{"compound": "Ba2CoLiN", "space_group": "P4/mmm", "method": "PBEsol+DMFT", "Sommerfeld coefficient [mJ/(mol K²)]": 14.660}
{"compound": "Nb2Pd", "space_group": "Fmmm", "method": "PBEsol+DMFT", "Sommerfeld coefficient [mJ/(mol K²)]": 5.280}
{"compound": "CrHf2Si6", "space_group": "C222", "method": "PBEsol+DMFT", "Sommerfeld coefficient [mJ/(mol K²)]": 8.118}
{"compound": "Co2MgSc3", "space_group": "P4/mmm", "method": "PBEsol+DMFT", "Sommerfeld coefficient [mJ/(mol K²)]": 17.856}
{"compound": "AlNb2W", "space_group": "P4/mmm", "method": "PBEsol+DMFT", "Sommerfeld coefficient [mJ/(mol K²)]": 7.896}
{"compound": "CrIr3", "space_group": "P63/mmc", "method": "PBEsol+DMFT", "Sommerfeld coefficient [mJ/(mol K²)]": 13.720}
{"compound": "AsNdORu", "space_group": "P4/nmm", "method": "PBEsol+DMFT", "Sommerfeld coefficient [mJ/(mol K²)]": 2.720}
{"compound": "MoNb", "space_group": "Fd-3m", "method": "PBEsol+DMFT", "Sommerfeld coefficient [mJ/(mol K²)]": 3.064, "experiment": "Nb0.5Mo0.5 (alloy, bcc, Im-3m): Sommerfeld coefficient = 2.01 mJ/(mol K²)"}
{"compound": "ordered ScMn2Si0.5Ge0.5C", "space_group": "Amm2", "system": "shear strain of +4.5% between the [100] and [001] directions", "method": "PBEsol+DMFT", "Sommerfeld coefficient [mJ/(mol K²)]": 42.515}
{"compound": "Al2Co2FePtTi2", "space_group": "P-4m2", "method": "PBEsol+DMFT", "Sommerfeld coefficient [mJ/(mol K²)]": 23.096}
{"compound": "Y2Co5P2", "space_group": "P4/mmm", "system": "-3% biaxial strain in the (001) plane", "method": "PBEsol+DMFT", "Sommerfeld coefficient [mJ/(mol K²)]": 17.631}
{"compound": "NbTa2W2", "space_group": "I4mm", "method": "PBEsol+DMFT", "Sommerfeld coefficient [mJ/(mol K²)]": 10.635}
{"compound": "Al3CoCu2", "space_group": "P3m1", "system": "(11-20) facet, 6.8 Å thick film", "method": "PBEsol+DMFT", "Sommerfeld coefficient [mJ/(mol K²)]": 21.246}
{"compound": "As2CCo6", "space_group": "P-31m", "system": "P = 10 GPa", "method": "PBEsol+DMFT", "Sommerfeld coefficient [mJ/(mol K²)]": 49.131}
{"compound": "BaRh3Zn2", "space_group": "P6/mmm", "system": "ε_biax = -1.2% in the (0001) plane", "method": "PBEsol+DMFT", "Sommerfeld coefficient [mJ/(mol K²)]": 12.684}
{"compound": "V2WMo2", "space_group": "R-3m", "method": "PBEsol+DMFT", "Sommerfeld coefficient [mJ/(mol K²)]": 8.080}